GaRbCs₂OS₂ (P2₁/c) was studied in DD-r2SCANH with spin-orbit coupling, where its excess of the least direct gap over the band gap by DD-r2SCANH equals 0.12 eV.